Simulation summary

According to r²SCAN, AuAgPd (C2/m) has a resistivity times mean free path along worst axis of 16.2 ×10⁻¹⁶ Ω m².